crystal  symmetry  functional  result
CaSnN2  R-3m  GGA-PBEsol  cell volume V (hexagonal axes) 225.0 Å³; number of formula units Z 3; volume per atom 18.75 Å³
SnPtNb₆  Pm3̄, #200  DFT-LDA  unit cell volume 137.4 Å³; number of atoms in the cell 8; volume per atom 17.17 Å³
K2CaBr4  C2/m  r²SCAN  volume of the conventional unit cell (Z = 2) 472.8 Å³
Rb₃VO₄ (rubidium orthovanadate)  Pmmn, #59  r²SCAN  volume of the unit cell (16 atoms) 323.2 Å³